First-principles data

- hexagonal CoMg (P6̄m2, no. 187): GGA-PBEsol volume of the conventional unit cell (2 atoms) 27.75 Å³, volume per atom 13.87 Å³
- trigonal HfPtS₂Se₂ (P3m1, no. 156): PBE+D3(BJ) volume of the conventional unit cell 131.5 Å³, number of atoms in the cell 6
- CrP2 (C2/m): r2SCAN+rVV10 volume of the conventional unit cell 149.3 Å³, number of atoms in the cell 12
- monoclinic AgCdAlSe₃ (Cm, no. 8): LDA volume of the conventional unit cell (12 atoms) 298.4 Å³, volume per atom 24.87 Å³
- monoclinic Hg₂Sn₂SeTe₃ (C2/m, no. 12): r²SCAN volume of the conventional unit cell 466.2 Å³, number of formula units Z 2
- hexagonal LaYCl₆ (P6̄, no. 174): MACE-MPA-0 (machine-learned potential) volume of the conventional unit cell 208.3 Å³, number of atoms in the cell 8, volume per atom 26.03 Å³
- bcc Ta: MS2 volume of the conventional unit cell (2 atoms) 35.28 Å³
- hexagonal ScURe₄ (P6₃mc, no. 186): MACE-MPA-0 (machine-learned potential) volume of the conventional unit cell (12 atoms) 214.6 Å³